Calculated properties

Crystal & Symmetry & Method & Result \\
\hline
Al3Ga28SbO48 & P1, triclinic & r²SCANh & volume of the conventional unit cell (80 atoms) 838.4 Å³ \\
IrLiF6 & R-3, rhombohedral & PBE & volume of the conventional unit cell (hexagonal axes, 24 atoms) 328.9 Å³; volume per atom 13.71 Å³ \\
Ca2CuP2O8 & P-1, triclinic & r²SCAN+U & volume of the conventional unit cell (Z = 1) 168.2 Å³; volume per atom 12.94 Å³ \\
Zn5S4Se & R3m, rhombohedral & PBEsol & volume of the conventional unit cell (hexagonal axes) 596.2 Å³; number of formula units Z 3; volume per atom 19.87 Å³ \\